DFT results

crystal & space group & theory & result \\
\hline
Eu2Ir2GeC & Immm, orthorhombic & r2SCAN & principal component of the electric field gradient at the europium site -10.3 ×10²¹ V/m²; Eu-site field-gradient asymmetry parameter 0.60; Eu quadrupolar coupling magnitude 224 MHz; highest Eu NQR frequency 63.4 MHz; principal component of the electric field gradient at the germanium site 14.8 ×10²¹ V/m²; Ge-site field-gradient asymmetry parameter 0.97 \\
La2NiPd3As4 (lanthanum nickel palladium arsenide) & P-4m2, tetragonal & r2SCAN & principal component of the electric field gradient at the lanthanum site 0.39 ×10²¹ V/m²; La-site field-gradient asymmetry parameter 0.19; La quadrupolar coupling magnitude 1.96 MHz; highest La NQR frequency 0.417 MHz; principal component of the electric field gradient at the nickel site 0.52 ×10²¹ V/m²; Ni-site field-gradient asymmetry parameter 0.00 \\
TiIr3B4 (titanium iridium boride) & P63/m, hexagonal & r2SCAN & principal component of the electric field gradient at the titanium site 0.37 ×10²¹ V/m²; Ti-site field-gradient asymmetry parameter 0.00; Ti quadrupolar coupling magnitude 2.19 MHz; highest Ti NQR frequency 0.469 MHz \\
Ca2Pd2Cu4P5 (calcium palladium copper phosphide) & I4/mmm, tetragonal & r2SCAN & principal component of the electric field gradient at the calcium site -0.47 ×10²¹ V/m²; Ca-site field-gradient asymmetry parameter 0.00; Ca quadrupolar coupling magnitude 0.459 MHz; highest Ca NQR frequency 0.098 MHz; principal component of the electric field gradient at the copper site 1.16 ×10²¹ V/m²; Cu-site field-gradient asymmetry parameter 0.27 \\